Computed values

## NiMnSi2 (Cm)
r²SCAN results
largest spin moment within a sphere: 1.12 μB